We ran r²SCAN on orthorhombic CuAlSeS [I2_12_12_1] and found that its hydrogenic donor ionization energy E_D is 47.4 meV, its orbit radius of a donor electron in the hydrogenic model is 18.1 Å and its static relative permittivity ε_r screening a point charge is 8.4.

When trigonal Sr7Mg5Cd12As16 [P-3m1] is calculated with r²SCAN+rVV10, the hydrogenic donor ionization energy E_D is 1.4 meV, the orbit radius of a donor electron in the hydrogenic model is 168.9 Å and the static relative permittivity ε_r screening a point charge is 30.9.